r²SCAN gives BeZrAs [P4/nmm, tetragonal] a unit cell volume of 93.72 Å³, a number of atoms in the cell of 6 and a volume per atom of 15.62 Å³. HSE gives Sn2RbCsO3 [R-3m, rhombohedral] a unit cell volume (hexagonal axes, Z = 3) of 534.0 Å³ and a volume per atom of 25.43 Å³. MACE-MPA-0 (machine-learned potential) predicts that Ag2ZnSiS4 [Pc] has a unit cell volume of 343.6 Å³ and a number of atoms in the cell of 16. r²SCAN gives TaN [P-6m2] a volume of the conventional unit cell of 90.64 Å³ and a number of atoms in the cell of 8. r²SCAN gives Sn2W5Ta6 [P4/mmm, tetragonal] a volume of the conventional unit cell of 237.2 Å³, a number of formula units Z of 1 and a volume per atom of 18.25 Å³. r2SCAN+U gives FeInF3 [I4/mcm] a cell volume V (Z = 4) of 292.8 Å³. GGA-PBEsol predicts that InAl2P2Bi [Imm2, orthorhombic] has a conventional cell volume (12 atoms) of 304.0 Å³ and a volume per atom of 25.33 Å³. r²SCAN gives Al3PAs2 [Cmc21, orthorhombic] a unit cell volume (Z = 4) of 529.7 Å³. r2SCAN+rVV10 gives Sn2UTl3Se6 [C2/m, monoclinic] a unit-cell volume of 703.0 Å³ and a number of formula units Z of 2. vdW-DF3-opt2 gives Zn3SiGe2P6 [C2, monoclinic] a cell volume (Z = 2) of 470.4 Å³ and a volume per atom of 19.60 Å³. SevenNet-0+D3(BJ) (machine-learned potential) predicts that C6HI2N3O6 [C2] has a volume of the unit cell (36 atoms) of 552.4 Å³. r²SCAN gives GaInAs2 [Cmmm, orthorhombic] a unit cell volume of 431.3 Å³ and a number of formula units Z of 4. r2SCANh gives Nb8NaK7O16F16 [P1, triclinic] a cell volume V of 730.1 Å³ and a number of formula units Z of 1. PBE0 gives CdTi8Sn7F48 [Fm-3m] a cell volume (256 atoms) of 4915 Å³. r²SCAN predicts that Ni3La2Si [P-6m2, hexagonal] has a cell volume of 118.5 Å³ and a number of atoms in the cell of 6. GGA-PBE gives WN [P63mc] a unit cell volume (Z = 2) of 47.10 Å³. GGA-PBEsol gives Cd3Sc [P63/mmc, hexagonal] a volume of the unit cell of 163.7 Å³ and a number of atoms in the cell of 8. r2SCAN+D4 gives BiCl3 [Cmcm, orthorhombic] a cell volume (16 atoms) of 406.4 Å³. r²SCAN predicts that ScCr2W3 [Cm] has a volume of the unit cell (Z = 2) of 180.1 Å³ and a volume per atom of 15.01 Å³. MACE-MPA-0 (machine-learned potential) predicts that AlZnPSe [R3m, rhombohedral] has a cell volume (hexagonal axes, 12 atoms) of 264.5 Å³. LDA predicts that KSi2P3 [C2/c] has a unit-cell volume (96 atoms) of 2063 Å³. AM05 predicts that perovskite CoHoO3 has a cell volume of 199.2 Å³ and a number of formula units Z of 4. PET-OMat-S (machine-learned potential) predicts that ZrHf2ScN [Cmcm, orthorhombic] has a unit cell volume of 375.0 Å³, a number of atoms in the cell of 20 and a volume per atom of 18.75 Å³. HSE predicts that MgCaSrAsSb [Cmc21, orthorhombic] has a unit-cell volume of 592.5 Å³ and a number of formula units Z of 4.